First-principles data

formula	symmetry	theory	remark	hole mass (harmonic mean over directions) [m_e]
orthorhombic HfZr2Ru3Fe3Si3	Imm2, #44	AM05	doubtful: the gap is so narrow that the bands may be inverted	0.194